r2SCAN predicts that substitutional S on the O site (site 2 of 8) in monoclinic HfTi2VO8 (#8) (1 in 32) has a length of lattice vector a of 12.39 Å, a b of 3.892 Å, a unit-cell edge length c of 6.554 Å, a mean dopant–neighbour distance over the 3 closest atoms of 2.381 Å and a lattice volume change on a per-atom basis of 1.809 %.

r2SCAN gives CrCoP2 (Pmc21) an avg. Bader vol. (Cr) of 9.2 Å3, an avg. Bader vol. (Co) of 9.8 Å3 and an avg. Bader vol. (P) of 14.5 Å3.

rev-vdW-DF2 gives tetragonal Y2SnSe2 (#129) a V/N of 24.9 A^3/atom.

r2SCAN predicts that Mg3HgO4 (Pmn21) has a C44 of 36.0 GPa, a C55 of 37.0 GPa and a C66 of 35.5 GPa.

r2SCAN gives orthorhombic HoRuB4 (#55) (remark: metallic, and in good metals electrons carry most of the heat) a bulk/shear modulus ratio of 1.23, a speed of longitudinal sound waves of 7.60 km s⁻¹, a vt of 4.75 km s⁻¹, an average speed of sound of 5.24 km s⁻¹, a Debye temperature θD of 723 K and a minimum phonon thermal conductivity of 2.0 W m-1 K-1.

r2SCAN+rVV10 gives monoclinic Ag2Zn2Cl7 (#12) an E_hull of 94 meV atom⁻¹, an E_coh of 2.69 eV/atom and a theoretical density of 3.47 g/cm3.

r2SCAN gives tetragonal Y2Pt4Ge3Si (#115) a volume-normalised absorption cross-section of a small spherical particle in water over 400–700 nm of 19 μm²/μm³ and a volume-normalised absorption cross-section of a small spherical particle in water over 700–1350 nm of 7.6 μm²/μm³.

r2SCAN+rVV10 gives I41/amd CaCrO4(101) on Pa-3 PtAs2(110) a work of separation per unit area of 0.44 J/m^2, a shortest interatomic distance across the interface of 1.89 Å and an interface dipole Δ of 1.61 eV.

r2SCAN with HSE06 band edges gives a vacant Ba site in monoclinic Ba3Si4P6 (#11) (site 2e at 0.91 0.25 0.64, in the growth that favours it most) (remark: further charges may be stable) a charge-state -2 formation energy (EF at the VB maximum) of 2.00 eV.

r2SCAN gives orthorhombic CsFeMoO5 (#19) a K0 of 16 GPa.

HSE06 predicts that the (011) surface of Pr4N2Te3 (Pnma) (ending in Te over Pr, from the bulk band edges) (remark: 4f levels left out) has an E_vac − E_VBM of 4.89 eV.

HSE06 gives monoclinic BiMnIn2S6 (#11) a calculated direct band gap of 1.31 eV and a calculated Eg (with SOC) of 1.25 eV.

r2SCAN+rVV10 shifted to the HSE06 gap predicts that orthorhombic Na2MgTe2 (#72) has a photon energy at which the direct absorption coefficient reaches 1 μm⁻¹ of 3.09 eV, a calculated absorption onset relative to the band gap of 0.13 eV, a photon energy at which the direct absorption coefficient reaches 10 μm⁻¹ of 3.84 eV, an absorption coefficient at 589 nm from direct transitions of 0.00 per μm and a maximum theoretical PV efficiency for a 0.5-micrometer-thick absorber (direct absorption only) of 3.9 %.

r2SCAN+U predicts that CoGa2GeO6 (C2/c) has a Ga quadrupolar coupling constant CQ (absolute value) of 22.8 MHz, a frequency of the uppermost Ga NQR line of 12.3 MHz, an EFG Vzz (Ge) of -7.32 ×10²¹ V/m², a quadrupole asymmetry parameter for germanium of 0.09, a Ge quadrupolar coupling constant CQ (absolute value) of 34.7 MHz and a frequency of the uppermost Ge NQR line of 5.78 MHz.

r2SCAN+rVV10 predicts that amorphous Si55K30B15 oxide (remark: a learned potential made the glass) has a longitudinal sound velocity of 4.43 km s⁻¹ and a transverse speed of sound of 2.58 km s⁻¹.

r2SCAN+rVV10 shifted to the HSE06 gap gives triclinic NiBr2F8 (#2) an index of refraction at 589 nm almost perpendicular to the ab-plane of 1.44, a principal refractive index at 589 nm approximately along b* of 1.80 and a RI at 589 nm (vibration direction 9° from a) of 1.92.

HSE06 gives a vacant Ag site in orthorhombic silver indium sulfide a transition level ε(0/-) measured from the VBM of 0.08 eV and a transition level ε(0/-) measured down from the CBM of 1.52 eV.

r2SCAN predicts that the AlN(0001)–Lu5Si3 interface has a γ_int of 1.63 J/m^2.

Slack's formula on r2SCAN's elastic constants predicts that triclinic BeB9O13(OH)3 (#1) has a κ_lat at room temperature from Slack's equation of 37.5 W m-1 K-1.

HSE06 gives trigonal PbScPuO6 (#163) a calculated direct band gap of 2.39 eV.

r2SCAN predicts that tetragonal PrB2C2 (#127) has an avg. Bader vol. (Pr) of 18.6 Å3, an avg. Bader vol. (B) of 3.8 Å3 and an avg. Bader vol. (C) of 15.2 Å3.

r2SCAN+U+rVV10 gives monoclinic Rb2KCrBr6 (#14) an avg. Bader vol. (Rb) of 29.4 Å3, an avg. Bader vol. (K) of 20.4 Å3, an avg. Bader vol. (Cr) of 10.2 Å3 and an avg. Bader vol. (Br) of 40.1 Å3.

r2SCAN+SOC gives PdP2 (C2/c) (remark: The undoped crystal's own electrons and holes change the coefficient by 10 μV/K or more up to 10¹⁸ per cm³ at 600 K and up to 10¹⁹ at 900 K, and the second set's often at heavier doping and lower temperature too. Those values, of which some even have their sign reversed, hang on the gap, and on giving electrons and holes the same relaxation time. r2SCAN usually makes a gap too narrow. HSE06 gives these bands a gap of 0.99 eV) an undoped Seebeck coefficient at room temperature in the density-of-states scattering model of -895 μV K⁻¹, an undoped Seebeck coefficient at 600 K in the density-of-states scattering model of -435 μV K⁻¹ and an undoped Seebeck coefficient at 900 K in the density-of-states scattering model of -271 μV K⁻¹.

r2SCAN with HSE06 band edges predicts that substitutional In on the Zn site in cubic zinc thioaluminate (#227) has an E_ZPL (hole capture, initial charge -1) of 2.94 eV, a Franck–Condon relaxation energy on hole trapping by the -1 charge state of 0.68 eV, a ⟨ħω⟩ (h⁺ capture, initial q = -1) of 23 meV, a classical barrier ΔEb for non-radiative hole capture in the -1 charge state of 1.90 eV, an emission maximum assuming radiative hole capture by a center of charge -1 of 2.27 eV and a luminescence band width at room temperature for capture of a hole by the defect with charge -1 of 0.45 eV.

r2SCAN gives Hf2RuIr (Cmcm) a G of 67.7 GPa, a Young's modulus of 183 GPa, a Poisson's ratio ν of 0.35, a theoretical density of 15.5 g/cm3, a bulk modulus B of 207 GPa and a universal elastic anisotropy (AU) of 1.4.

r2SCAN predicts that triclinic Ca4MnN4 (#2) has a DOS effective mass md* of the conduction band of 3.7 m0, an effective DOS Nc (T = 300 K) of 1.8e+20 cm⁻³, an energy of the next same-spin conduction band above the lowest conduction band of 0.12 eV, a valence-band hole effective mass of 21 m0, a hole DOS mass mdh of 14 m0 and an effective density of states in the valence band at room temperature of 1.4e+21 cm⁻³.

r2SCAN+rVV10 gives orthorhombic K2AgPSe4 (#70) a K 3p PDOS per atom integrated over occupied states of 6.0, a potassium 3p band centre (filled states only, valence band top at zero) of -13.60 eV, an Ag 4d PDOS per atom integrated over occupied states of 9.9, a silver 4d band centre (filled states only, valence band top at zero) of -3.19 eV, a P 3p PDOS per atom integrated over occupied states of 3.0 and a Se 4p PDOS per atom integrated over occupied states of 4.7.

LDA gives hexagonal Hf4GaGeC2 (#187) (remark: doubtful: it includes the strain energy of another functional's geometry) a formation energy from the elements of -0.86 eV/atom.

HSE06+D3 gives ZrSe2 (P-3m1) a V/N of 23.8 A^3/atom.

MACE-MPA-0 (machine-learned potential) gives cubic Pd3Si (#221) a lowest ω_opt(Γ) (< 0 if imaginary) of -60.23 1/cm.

r2SCAN+rVV10 predicts that monoclinic chromium trioxide (#14) has an E_hull of 78 meV atom⁻¹, an E_coh of 4.70 eV/atom and a theoretical density of 2.91 g/cm3. Experimentally, CrO3 (Ama2) has a density of 2.74 g/cm³. Experimentally, CrO3 (rhombic, Ama2) has a cohesive energy of 4.4911 eV per atom (0 K).

HSE06 predicts that tetragonal NiAg2In (#139) has a V/N of 16.6 A^3/atom.